{"formula": "CdHgS₂", "sg": "#160", "xc": "r2SCAN+rVV10", "ratio of bulk modulus to shear modulus": 4.31, "longitudinal sound velocity [km s⁻¹]": 3.64, "sound velocity vT (shear mode) [km s⁻¹]": 1.53, "Debye sound velocity vD [km s⁻¹]": 1.73, "Debye temperature θD [K]": 176, "lower limit of lattice thermal conductivity [W/(m K)]": 0.43}
{"formula": "NbLaBa₂O₆", "sg": "#225", "xc": "r2SCAN", "ratio of bulk modulus to shear modulus": 2.88, "longitudinal sound velocity [km s⁻¹]": 5.66, "sound velocity vT (shear mode) [km s⁻¹]": 2.76, "Debye sound velocity vD [km s⁻¹]": 3.10, "Debye temperature θD [K]": 363, "lower limit of lattice thermal conductivity [W/(m K)]": 0.96}
{"formula": "Al₂IrCo₃Mn₂", "sg": "#115", "xc": "r2SCAN", "remark": "metallic, and in good metals electrons carry most of the heat", "ratio of bulk modulus to shear modulus": 1.71, "longitudinal sound velocity [km s⁻¹]": 6.25, "sound velocity vT (shear mode) [km s⁻¹]": 3.58, "Debye sound velocity vD [km s⁻¹]": 3.98, "Debye temperature θD [K]": 517, "lower limit of lattice thermal conductivity [W/(m K)]": 1.4}
{"formula": "ErCuGe", "sg": "P63mc", "xc": "r2SCAN", "remark": "metallic, and in good metals electrons carry most of the heat", "ratio of bulk modulus to shear modulus": 1.58, "longitudinal sound velocity [km s⁻¹]": 4.47, "sound velocity vT (shear mode) [km s⁻¹]": 2.62, "Debye sound velocity vD [km s⁻¹]": 2.91, "Debye temperature θD [K]": 329, "lower limit of lattice thermal conductivity [W/(m K)]": 0.78}
{"formula": "TiIn₂NiO₆", "sg": "#146", "xc": "r2SCAN+U", "ratio of bulk modulus to shear modulus": 2.36, "longitudinal sound velocity [km s⁻¹]": 6.62, "sound velocity vT (shear mode) [km s⁻¹]": 3.44, "Debye sound velocity vD [km s⁻¹]": 3.86, "Debye temperature θD [K]": 511, "lower limit of lattice thermal conductivity [W/(m K)]": 1.5}
{"formula": "Ga₄Zn₃AgY₂", "sg": "#115", "xc": "r2SCAN", "remark": "metallic, and in good metals electrons carry most of the heat", "ratio of bulk modulus to shear modulus": 2.12, "longitudinal sound velocity [km s⁻¹]": 4.55, "sound velocity vT (shear mode) [km s⁻¹]": 2.45, "Debye sound velocity vD [km s⁻¹]": 2.74, "Debye temperature θD [K]": 309, "lower limit of lattice thermal conductivity [W/(m K)]": 0.76}
{"formula": "TiFeZnLaO₆", "sg": "#7", "xc": "r2SCAN+U", "ratio of bulk modulus to shear modulus": 2.44, "longitudinal sound velocity [km s⁻¹]": 6.18, "sound velocity vT (shear mode) [km s⁻¹]": 3.18, "Debye sound velocity vD [km s⁻¹]": 3.56, "Debye temperature θD [K]": 462, "lower limit of lattice thermal conductivity [W/(m K)]": 1.3}
{"formula": "AlRh₂Ca₂", "sg": "#15", "xc": "r2SCAN", "remark": "metallic, and in good metals electrons carry most of the heat", "ratio of bulk modulus to shear modulus": 2.38, "longitudinal sound velocity [km s⁻¹]": 4.94, "sound velocity vT (shear mode) [km s⁻¹]": 2.56, "Debye sound velocity vD [km s⁻¹]": 2.87, "Debye temperature θD [K]": 311, "lower limit of lattice thermal conductivity [W/(m K)]": 0.74}